First-principles data

When C18H8N4O2 (space group P21/c) is calculated with MACE-MPA-0+D3(BJ) (machine-learned potential) (remark: doubtful: it relaxed to a cell whose proportions differ from the given one's by over 8%), the cell volume is 641.0 Å³ and the number of atoms in the cell is 64. We ran DFT (r2SCAN) on Cr$_{2}$MoV$_{8}$ (space group C2/m) and found that its cell volume (Z = 2) is 287.5 Å³. When rock salt CTa (space group Fm$\bar{3}$m) is calculated with PET-OMAD-S (machine-learned potential), the cell volume (Z = 4) is 87.53 Å³. We ran rSCAN on osbornite (NTi) and found that its cell volume (8 atoms) is 75.74 Å³ and its volume per atom is 9.467 Å³. We ran DFT (PBEsol) on CaHgCl3 (space group R3c) and found that its cell volume (hexagonal axes) is 829.3 Å³, its number of formula units Z is 6 and its volume per atom is 27.64 Å³. We ran DFT (r2SCAN) on Mg2YTaO6 (space group R3) and found that its cell volume (hexagonal axes) is 347.9 Å³, its number of formula units Z is 3 and its volume per atom is 11.60 Å³. When Ce3PbP (space group Pm-3m) is calculated with DFT (PBE), the cell volume is 155.9 Å³ and the number of atoms in the cell is 5. We ran DFT (PBEsol) on MgMn$_{2}$P$_{2}$ (space group P$\bar{3}$m1) and found that its cell volume is 72.14 Å³, its number of atoms in the cell is 5 and its volume per atom is 14.43 Å³. When BaS$_{3}$Zr (space group P6$_{3}$/mmc) is calculated with DFT-LDA, the cell volume (Z = 2) is 234.7 Å³. When Co$_{2}$In$_{3}$Mn (space group P4/mmm) is calculated with DFT (r2SCAN), the cell volume is 96.73 Å³ and the number of atoms in the cell is 6. When K2MgCoF6 (space group Fm-3m) is calculated with DFT (r2SCAN), the cell volume is 519.2 Å³ and the number of formula units Z is 4. We ran CHGNet 0.3.0 (machine-learned potential) on PbSSeSn (space group R3m) and found that its cell volume (hexagonal axes) is 658.2 Å³ and its number of atoms in the cell is 24. When GeHfO$_{4}$ (space group I$\bar{4}$m2) is calculated with SevenNet-0 (machine-learned potential), the cell volume (Z = 2) is 151.9 Å³. We ran PET-OMat-S (machine-learned potential) on MgSe$_{2}$Zn (space group Pna2$_{1}$) and found that its cell volume (16 atoms) is 404.6 Å³ and its volume per atom is 25.29 Å³. When GaIn$_{7}$P$_{8}$S$_{8}$Zn$_{8}$ (space group R3m) is calculated with B3LYP, the cell volume (hexagonal axes) is 2274 Å³, the number of formula units Z is 3 and the volume per atom is 23.69 Å³. We ran DFT (r2SCAN) on AsPd$_{8}$Zn$_{2}$ (space group Immm) and found that its cell volume is 332.2 Å³ and its number of formula units Z is 2.